Computed values

PBEsol gives NbRe3 (Cmmm, orthorhombic) a unit cell volume (8 atoms) of 121.8 Å³.

rev-vdW-DF2 predicts that NiZnO4 (Amm2) has a conventional cell volume (12 atoms) of 113.1 Å³.

PET-OMat-S (machine-learned potential) gives Nb3Mo3PbGe (R3, rhombohedral) a volume of the conventional unit cell (hexagonal axes) of 415.5 Å³ and a number of atoms in the cell of 24.

r2SCAN predicts that BaHgGe2Se6 (P1, triclinic) has a volume of the conventional unit cell (Z = 1) of 286.8 Å³.

LDA predicts that β-Mg3As2 has a unit cell volume of 102.9 Å³ and a number of atoms in the cell of 5.

PET-OMat-S (machine-learned potential) predicts that Ti4CN3 (C2/m, monoclinic) has a unit-cell volume of 156.2 Å³ and a number of atoms in the cell of 16.

LDA predicts that LaNi2PN (Cmcm, orthorhombic) has a volume of the unit cell (20 atoms) of 262.0 Å³.

r2SCAN+rVV10 gives GaVCl3 (R3c, rhombohedral) a cell volume V (hexagonal axes, Z = 6) of 678.0 Å³.

PET-OMat-S+D3(BJ) (machine-learned potential) predicts that NaZnAsO4 (I-4, tetragonal) has a volume of the unit cell of 210.9 Å³ and a number of atoms in the cell of 14.

r2SCAN gives BaNi2Cu3 (Cmcm, orthorhombic) a unit cell volume of 394.8 Å³, a number of atoms in the cell of 24 and a volume per atom of 16.45 Å³.

r2SCAN gives SrNiGe (P63/mmc, hexagonal) a volume of the unit cell of 133.8 Å³, a number of formula units Z of 2 and a volume per atom of 22.30 Å³.

r2SCANh gives ScGa11Al4P16 (I-42m, tetragonal) a unit cell volume of 1319 Å³, a number of atoms in the cell of 64 and a volume per atom of 20.61 Å³.

MACE-MPA-0 (machine-learned potential) gives NbCo2Pb (Fm-3m, cubic) a unit-cell volume of 247.0 Å³ and a number of atoms in the cell of 16.

r2SCAN+rVV10 gives Ba2SnTe5 (Pnma) a cell volume (32 atoms) of 1171 Å³.

r2SCAN+rVV10 predicts that Sr2RuRhFe2Si4 (C222, orthorhombic) has a cell volume (Z = 2) of 345.7 Å³ and a volume per atom of 17.28 Å³.

MACE-MPA-0 (machine-learned potential) gives L11 PtCu (R-3m) a cell volume (hexagonal axes, Z = 3) of 83.94 Å³.

r2SCAN+rVV10 gives K6Na3Al3Sb2As4 (Ibam, orthorhombic) a cell volume (72 atoms) of 2050 Å³ and a volume per atom of 28.47 Å³.

r2SCAN+U predicts that Cs4FeO3 (P-1, triclinic) has a unit cell volume of 428.3 Å³, a number of formula units Z of 2 and a volume per atom of 26.77 Å³.

PBEsol gives Ti2PdRh5 (I4/mmm, tetragonal) a cell volume of 220.9 Å³, a number of atoms in the cell of 16 and a volume per atom of 13.81 Å³.

r2SCAN predicts that Rh15Pt9Sn4 (R-3m) has a conventional cell volume (hexagonal axes, Z = 3) of 1262 Å³.

HSE06 gives Cu2ZnSiTeSe3 (P1, triclinic) a volume of the unit cell of 182.7 Å³ and a number of atoms in the cell of 8.

SevenNet-l3i5 (machine-learned potential) gives Ba2Sb2O7 (Imma, orthorhombic) a volume of the conventional unit cell of 677.6 Å³ and a number of atoms in the cell of 44.

PET-OMat-S (machine-learned potential) gives NbTaCr2N2 (P4mm, tetragonal) a cell volume V of 67.71 Å³ and a number of atoms in the cell of 6.

PBEsol gives alpha-Ti a cell volume V (2 atoms) of 33.44 Å³.

r2SCAN+rVV10 predicts that YInBr4 (C2/m, monoclinic) has a volume of the unit cell (12 atoms) of 414.5 Å³.

PBEsol gives ZrGa2Al (P4/mmm, tetragonal) a unit-cell volume (Z = 1) of 66.86 Å³ and a volume per atom of 16.71 Å³.

PBEsol gives Ba2AgSb (Fm-3m, cubic) a cell volume V (Z = 4) of 553.2 Å³ and a volume per atom of 34.57 Å³.

r2SCAN+rVV10 predicts that RaBaBi (Imm2, orthorhombic) has a volume of the unit cell of 559.2 Å³ and a number of atoms in the cell of 12.

r2SCAN+D4 predicts that Tl2Te (C2/c) has a volume of the unit cell of 4477 Å³, a number of formula units Z of 44 and a volume per atom of 33.92 Å³.

r2SCAN+rVV10 predicts that PbSiO3 (Cmcm, orthorhombic) has a conventional cell volume (Z = 4) of 220.5 Å³.

r2SCAN+D3(BJ)-ATM+SOC gives Hf2ZrRuN4 (P-6m2) a volume of the conventional unit cell (8 atoms) of 90.62 Å³.

r2SCAN predicts that AgCu2PS4 (I-42m, tetragonal) has a unit cell volume (16 atoms) of 294.7 Å³.